Computed values

With HSE06+D3, we obtain for N2 O7 Pt1 (P21/c) a cell volume of 990.4 Å³ and a number of atoms in the cell of 80.